{"formula": "BiCuRuO5", "sg": "C2/c, #15", "xc": "r²SCAN+U", "Cu NQCC (absolute value) [MHz]": 29.7, "frequency of the uppermost Cu NQR line [MHz]": 15.6, "ruthenium electric field gradient (Vzz) [×10²¹ V/m²]": 5.83, "quadrupole asymmetry parameter for ruthenium": 0.32, "Ru NQCC (absolute value) [MHz]": 64.9, "frequency of the uppermost Ru NQR line [MHz]": 19.1}
{"formula": "ordered Zr0.5Ti0.5O2", "sg": "Cmmm, #65", "xc": "DFT (r2SCAN)", "Ti NQCC (absolute value) [MHz]": 23.9, "frequency of the uppermost Ti NQR line [MHz]": 5.11}
{"formula": "K2ReBr4F2", "sg": "C2/m", "xc": "r²SCAN+rVV10", "Re NQCC (absolute value) [MHz]": 1102, "frequency of the uppermost Re NQR line [MHz]": 331, "bromine electric field gradient (Vzz) [×10²¹ V/m²]": 29.8, "quadrupole asymmetry parameter for bromine": 0.08, "Br NQCC (absolute value) [MHz]": 223, "frequency of the uppermost Br NQR line [MHz]": 111}
{"formula": "Mg14ZnNiO16", "sg": "P4/mmm", "xc": "r²SCAN+U", "Ni NQCC (absolute value) [MHz]": 1.14, "frequency of the uppermost Ni NQR line [MHz]": 0.571}
{"formula": "BaCuTeF", "sg": "P4/nmm, #129", "xc": "DFT (r2SCAN)", "Cu NQCC (absolute value) [MHz]": 0.417, "frequency of the uppermost Cu NQR line [MHz]": 0.209, "tellurium electric field gradient (Vzz) [×10²¹ V/m²]": -2.49, "quadrupole asymmetry parameter for tellurium": 0.00, "fluorine electric field gradient (Vzz) [×10²¹ V/m²]": 0.20, "quadrupole asymmetry parameter for fluorine": 0.00}
{"formula": "HfTiAu", "sg": "P4/nmm, #129", "xc": "DFT (r2SCAN)", "Ti NQCC (absolute value) [MHz]": 19.9, "frequency of the uppermost Ti NQR line [MHz]": 4.27}
{"formula": "KNaPdTe2", "sg": "Cmc2_1, #36", "xc": "r²SCAN+rVV10", "Na NQCC (absolute value) [MHz]": 1.70, "frequency of the uppermost Na NQR line [MHz]": 0.938}
{"formula": "Tl2AgVSe4", "sg": "Fddd, #70", "xc": "r²SCAN+rVV10", "V NQCC (absolute value) [MHz]": 3.18, "frequency of the uppermost V NQR line [MHz]": 0.673, "selenium electric field gradient (Vzz) [×10²¹ V/m²]": 9.79, "quadrupole asymmetry parameter for selenium": 0.09}
{"formula": "BaMgMnTe3", "sg": "Cmcm", "xc": "r²SCAN+rVV10", "Mg NQCC (absolute value) [MHz]": 0.735, "frequency of the uppermost Mg NQR line [MHz]": 0.220, "manganese electric field gradient (Vzz) [×10²¹ V/m²]": -1.46, "quadrupole asymmetry parameter for manganese": 0.93, "Mn NQCC (absolute value) [MHz]": 11.6, "frequency of the uppermost Mn NQR line [MHz]": 3.12}
{"formula": "LaIr2Ge", "sg": "I4_1/amd, #141", "xc": "DFT (r2SCAN)", "Ge NQCC (absolute value) [MHz]": 22.7, "frequency of the uppermost Ge NQR line [MHz]": 3.76}
{"formula": "C6H5Cl2NO", "sg": "P2_1/c, #14", "xc": "r²SCAN+rVV10", "N NQCC (absolute value) [MHz]": 0.925, "frequency of the uppermost N NQR line [MHz]": 0.735}
{"formula": "ordered Ba0.5Sr0.5Ni2Sn", "sg": "P-6m2, #187", "xc": "DFT (r2SCAN)", "Sr NQCC (absolute value) [MHz]": 57.7, "frequency of the uppermost Sr NQR line [MHz]": 9.61, "tin electric field gradient (Vzz) [×10²¹ V/m²]": 20.4, "quadrupole asymmetry parameter for tin": 0.00}